Simulation summary

r2SCAN gives Nb8Ti (I4/mmm) a ΔE_hull of 17 meV/atom, a cohesive energy of 6.22 eV atom⁻¹, a density of states at the Fermi level of 1.52 per eV per atom, a bare electronic specific heat coefficient γ of 32.22 mJ/(mol K²) and a ρ of 8.15 g/cm^3.
r2SCAN predicts that Ru3CrP2 (Pmc21) has a ΔE_hull of 23 meV/atom, a cohesive energy of 5.38 eV atom⁻¹, a density of states at the Fermi level of 0.57 per eV per atom, a bare electronic specific heat coefficient γ of 8.10 mJ/(mol K²) and a ρ of 8.76 g/cm^3.
r2SCAN gives InPdCa4 (C2/c) a ΔE_hull of 56 meV/atom, a cohesive energy of 2.94 eV atom⁻¹, a density of states at the Fermi level of 0.64 per eV per atom, a bare electronic specific heat coefficient γ of 9.00 mJ/(mol K²) and a ρ of 3.46 g/cm^3.
r2SCAN+rVV10 gives Au3Ba3As2 (Cmcm) a ΔE_hull of 86 meV/atom, a cohesive energy of 3.98 eV atom⁻¹, a density of states at the Fermi level of 0.26 per eV per atom, a bare electronic specific heat coefficient γ of 4.80 mJ/(mol K²), a ρ of 8.14 g/cm^3 and a formation energy with SOC of -0.949 eV atom⁻¹.
r2SCAN predicts that VCo3In2 (P4/mmm) has a ΔE_hull of 102 meV/atom, a cohesive energy of 3.90 eV atom⁻¹, a density of states at the Fermi level of 0.56 per eV per atom, a bare electronic specific heat coefficient γ of 7.92 mJ/(mol K²) and a ρ of 9.00 g/cm^3.
r2SCAN gives Ga3Cu2La (P6/mmm) a ΔE_hull of 46 meV/atom, a cohesive energy of 3.84 eV atom⁻¹, a density of states at the Fermi level of 0.29 per eV per atom, a bare electronic specific heat coefficient γ of 4.08 mJ/(mol K²) and a ρ of 7.61 g/cm^3.
r2SCAN predicts that La2MgRh5B2 (P4/mbm) has a ΔE_hull of 55 meV/atom, a cohesive energy of 5.58 eV atom⁻¹, a density of states at the Fermi level of 0.34 per eV per atom, a bare electronic specific heat coefficient γ of 8.0 mJ/(mol K²) and a ρ of 8.87 g/cm^3.
r2SCAN+rVV10 gives La3SrSb3 (P213) a ΔE_hull of 32 meV/atom, a cohesive energy of 4.60 eV atom⁻¹, a density of states at the Fermi level of 0.65 per eV per atom, a bare electronic specific heat coefficient γ of 10.64 mJ/(mol K²), a ρ of 6.22 g/cm^3 and a formation energy with SOC of -1.317 eV atom⁻¹.
r2SCAN gives CoY2Ge3 (Pmm2) a ΔE_hull of 86 meV/atom, a cohesive energy of 4.75 eV atom⁻¹, a density of states at the Fermi level of 0.34 per eV per atom, a bare electronic specific heat coefficient γ of 4.86 mJ/(mol K²) and a ρ of 6.35 g/cm^3.
r2SCAN predicts that Pt4Ni3W2 (C2/m) has a ΔE_hull of 0.0 meV/atom, a cohesive energy of 6.10 eV atom⁻¹, a density of states at the Fermi level of 0.44 per eV per atom, a bare electronic specific heat coefficient γ of 9.36 mJ/(mol K²), a ρ of 17.84 g/cm^3 and a formation energy with SOC of -0.238 eV atom⁻¹.
r2SCAN gives PdNi8Co2 (C2/m) a ΔE_hull of 26 meV/atom, a cohesive energy of 4.60 eV atom⁻¹, a density of states at the Fermi level of 0.99 per eV per atom, a bare electronic specific heat coefficient γ of 25.7 mJ/(mol K²) and a ρ of 9.54 g/cm^3.
r2SCAN predicts that RhLaC2 (P41) has a ΔE_hull of 0.0 meV/atom, a cohesive energy of 6.60 eV atom⁻¹, a density of states at the Fermi level of 0.06 per eV per atom, a bare electronic specific heat coefficient γ of 0.60 mJ/(mol K²) and a ρ of 7.27 g/cm^3.
r2SCAN gives GaTi5Sb2 (I4/mcm) a ΔE_hull of 0.0 meV/atom, a cohesive energy of 4.54 eV atom⁻¹, a density of states at the Fermi level of 0.65 per eV per atom, a bare electronic specific heat coefficient γ of 12.32 mJ/(mol K²), a ρ of 6.51 g/cm^3 and a formation energy with SOC of -0.616 eV atom⁻¹.
r2SCAN gives BaRh3GeB (Cmcm) a ΔE_hull of 84 meV/atom, a cohesive energy of 5.26 eV atom⁻¹, a density of states at the Fermi level of 0.33 per eV per atom, a bare electronic specific heat coefficient γ of 4.68 mJ/(mol K²) and a ρ of 8.19 g/cm^3.
r2SCAN gives Y4CTeSe2 (P2/m) a ΔE_hull of 90 meV/atom, a cohesive energy of 5.46 eV atom⁻¹, a density of states at the Fermi level of 0.33 per eV per atom, a bare electronic specific heat coefficient γ of 6.16 mJ/(mol K²), a ρ of 5.72 g/cm^3 and a formation energy with SOC of -1.533 eV atom⁻¹.
r2SCAN predicts that NiMnTe (F-43m) has a ΔE_hull of 80 meV/atom, a cohesive energy of 3.71 eV atom⁻¹, a density of states at the Fermi level of 0.03 per eV per atom, a bare electronic specific heat coefficient γ of 0.24 mJ/(mol K²), a ρ of 7.45 g/cm^3 and a formation energy with SOC of -0.316 eV atom⁻¹.